First-principles data

r2SCAN+U shifted to the HSE06 gap run on MgTi2VO6 [R3] finished: refractive index at 589 nm (across c) = 2.22, refractive index at 589 nm (along c) = 2.81
DD-r2SCANH with spin-orbit coupling run on Cd(H2PO2)2 [C2/c] finished: theoretical band gap = 8.52 eV
r2SCAN meta-GGA run on AlB3P2Sb2 [Cmm2], at 3 GPa finished: lowest optical phonon at the zone centre (negative if imaginary) = 108.7 cm⁻¹
MACE-MPA-0 (machine-learned potential) run on HfTaN [P4/nmm] finished: volume = 13.9 Å³/atom
r2SCAN meta-GGA run on Cu2ZrSn [Fm-3m], (331) surface plane (remark: perhaps lowered by a distortion) finished: surface energy = 0.94 J/m2
r2SCAN meta-GGA run on cubic perovskite SrGeO3 finished: mean Bader basin volume (Sr) = 14.5 Å³, mean Bader basin volume (Ge) = 5.9 Å³, mean Bader basin volume (O) = 11.5 Å³
r2SCAN meta-GGA run on Sr4CuIn3 [Pmm2] (remark: metallic, and in good metals electrons carry most of the heat) finished: bulk over shear modulus = 1.78, longitudinal sound speed = 3.17 km/s, transverse sound speed = 1.79 km/s, mean sound speed = 1.99 km/s, Debye temperature = 183 K, minimum lattice thermal conductivity = 0.36 W/(m K)
non-SCC DFTB (tight binding) run on c-BN, +3.6% uniaxial strain along [111], other dimensions held finished: energy relative to the unstrained cell = 14.86 meV/atom, uniaxial stress, positive in tension = 19.12 GPa